[PET-MAD-S 1.6 (machine-learned potential)] LaTiPt2Ga intermetallic (#119): volume of the unit cell (Z = 2) = 199.2 Å³
[rSCAN] copper indium antimonide CuInSb (#129): cell volume V = 133.3 Å³, number of formula units Z = 2
[r2SCAN+rVV10] Co2Sn3Te3 (P21/c): cell volume V = 753.9 Å³, number of atoms in the cell = 32, volume per atom = 23.56 Å³
[PET-OMAD-S (machine-learned potential)] BaN2 (I4/mmm): volume of the unit cell = 107.7 Å³, number of formula units Z = 2, volume per atom = 17.94 Å³
[EAM (force field)] CuAl intermetallic (#166): volume of the conventional unit cell (hexagonal axes, Z = 6) = 172.9 Å³
[GGA-PBEsol] PbTe (Cmcm): unit cell volume (Z = 4) = 271.7 Å³
[r2SCAN+D3(BJ)-ATM] Ca5Mg intermetallic (#187): cell volume V (6 atoms) = 235.5 Å³
[PET-MAD-S 1.6 (machine-learned potential)] titanium platinum silicide TiPtSi (#62): unit-cell volume (12 atoms) = 177.6 Å³
[HSE06] BeGeN2 (Pm): unit cell volume (Z = 3) = 109.4 Å³
[r2SCAN+rVV10] aluminum niobium vanadium telluride Al2NbVTe6 (#2): cell volume (Z = 4) = 1128 Å³, volume per atom = 28.20 Å³
[optB88-vdW] Ta2NbMo5 (I4/mmm): unit cell volume = 265.5 Å³, number of atoms in the cell = 16
[WC] lithium-intercalated graphite (LiC6): unit-cell volume (7 atoms) = 61.09 Å³
[GGA-PBE] Li4Cl3Br (R-3m): unit cell volume (hexagonal axes) = 431.3 Å³, number of atoms in the cell = 24
[r²SCAN] Ti2Pb intermetallic (#194): volume of the conventional unit cell = 113.8 Å³, number of atoms in the cell = 6
[PET-MAD-S 1.6 (machine-learned potential)] Ta4Mo3Ir intermetallic (#47): unit cell volume = 132.0 Å³, number of atoms in the cell = 8
[GGA-PBEsol] zinc oxide ZnO: cell volume V (4 atoms) = 47.07 Å³